r2SCAN+rVV10 gives cubic Fr2TlYBr6 (space group #225) a highest NQR transition frequency for Br of 33.1 MHz.